Crystal & Space group & System & Method & Result \\
\hline
rhombohedral LuCuO2 & R-3m, rhombohedral & CB electrons & HSE06+SOC & thermopower S with 1e+18 carriers/cm³ at 300 K -489 μV/K; thermopower S with 1e+19 carriers/cm³ at 300 K -300 μV/K; thermopower S with 1e+20 carriers/cm³ at 300 K -160 μV/K; thermopower S with 1e+21 carriers/cm³ at 300 K -57 μV/K \\
kyanite (Al2SiO5) & P-1, triclinic & CB electrons & r²SCAN+SOC & thermopower S with 1e+18 carriers/cm³ at 300 K -381 μV/K; thermopower S with 1e+19 carriers/cm³ at 300 K -193 μV/K; thermopower S with 1e+20 carriers/cm³ at 300 K -58 μV/K \\
Sr2InAlS5 & Cmc21 & electrons & r²SCAN+SOC & thermopower S with 1e+18 carriers/cm³ at 300 K -390 μV/K; thermopower S with 1e+19 carriers/cm³ at 300 K -205 μV/K; thermopower S with 1e+20 carriers/cm³ at 300 K -108 μV/K; thermopower S with 1e+21 carriers/cm³ at 300 K -50 μV/K \\
tetragonal ordered Mg0.4Cd0.2Zn0.4Te & I-4m2, tetragonal & CB electrons & r²SCAN+SOC & thermopower S with 1e+18 carriers/cm³ at 300 K -256 μV/K; thermopower S with 1e+19 carriers/cm³ at 300 K -96 μV/K; thermopower S with 1e+20 carriers/cm³ at 300 K -25 μV/K \\
trigonal Pb3Ga3Ge2SbO14 & P321, trigonal & p-type carriers & r²SCAN+SOC & thermopower S with 1e+18 carriers/cm³ at 300 K 615 μV/K; thermopower S with 1e+19 carriers/cm³ at 300 K 417 μV/K; thermopower S with 1e+20 carriers/cm³ at 300 K 225 μV/K; thermopower S with 1e+21 carriers/cm³ at 300 K 65 μV/K \\
rhombohedral Ba2Ti7O16 & R-3, rhombohedral & p-type carriers & r²SCAN+SOC & thermopower S with 1e+18 carriers/cm³ at 300 K 753 μV/K; thermopower S with 1e+19 carriers/cm³ at 300 K 555 μV/K; thermopower S with 1e+20 carriers/cm³ at 300 K 359 μV/K; thermopower S with 1e+21 carriers/cm³ at 300 K 168 μV/K \\
orthorhombic LiTbO2 & Pnma, orthorhombic & CB electrons & r²SCAN+SOC & thermopower S with 1e+18 carriers/cm³ at 300 K -544 μV/K; thermopower S with 1e+19 carriers/cm³ at 300 K -350 μV/K; thermopower S with 1e+20 carriers/cm³ at 300 K -179 μV/K; thermopower S with 1e+21 carriers/cm³ at 300 K -60 μV/K \\
monoclinic SrSnV2O8 & C2/c, monoclinic & p-type carriers & HSE06+SOC & thermopower S with 1e+18 carriers/cm³ at 300 K 698 μV/K; thermopower S with 1e+19 carriers/cm³ at 300 K 500 μV/K; thermopower S with 1e+20 carriers/cm³ at 300 K 304 μV/K; thermopower S with 1e+21 carriers/cm³ at 300 K 125 μV/K \\